Computed values

HSE06 + spin-orbit coupling predicts that ScSbS3 (P21/m) has an intrinsic Seebeck coefficient along the direction of highest electrical conductivity at 600 K of -644 μV/K, an intrinsic Seebeck coefficient along the direction of highest electrical conductivity at 900 K of -410 μV/K, an intrinsic Seebeck coefficient along the second most conductive axis at 600 K of 700 μV/K, an intrinsic Seebeck coefficient along the second most conductive axis at 900 K of 485 μV/K, an undoped Seebeck coefficient along the third-best conducting direction at 600 K of 950 μV/K and an undoped Seebeck coefficient along the third-best conducting direction at 900 K of 680 μV/K.
r²SCAN gives SnCuIrSc (F-43m) a Sc 3d electron count per atom (filled states) of 2.0, an E_F-referenced center of mass of the occupied Sc 3d partial DOS of -2.53 eV, an Ir 5d electron count per atom (filled states) of 8.2, an E_F-referenced center of mass of the occupied Ir 5d partial DOS of -2.72 eV, a Cu 3d electron count per atom (filled states) of 9.7 and an E_F-referenced center of mass of the occupied Cu 3d partial DOS of -3.37 eV.
r²SCAN predicts that FeMn3Lu2 (R-3m) has a N(E) within ~0.2 eV of E_F of 1.109 states/eV per atom, a spin polarization around the Fermi energy of -68.45 % and a highest spin magnetic moment among all atomic sites of 3.649 μB.
HSE06 predicts that Ga4AgCuAs2Te4 (C222) (remark: doubtful: it includes the strain energy of another functional's geometry) has an enthalpy of mixing ΔH_mix from the I-4m2 end members CuGa2AsTe2 and AgGa2AsTe2 of 6.455 meV per atom.
SevenNet-l3i5 (machine-learned potential) predicts that WRb2Br2I4 (I4/mmm) has a ΔE_f of -0.95 eV/atom.
r2SCAN+U predicts that MoLaO4 (P4/nbm) has a V/N of 14.0 Å3/atom.
r²SCAN predicts that Au3Zr4 (I4/mmm) has a resistivity–mean free path product along the worst axis of 29.3 ×10⁻¹⁶ Ω m².
r2SCAN+rVV10 gives La3AsN (C2/m) an As 4p electron count per atom (filled states) of 3.7, an E_F-referenced center of mass of the occupied As 4p partial DOS of -2.70 eV, a N 2p electron count per atom (filled states) of 3.8 and an E_F-referenced center of mass of the occupied N 2p partial DOS of -3.17 eV.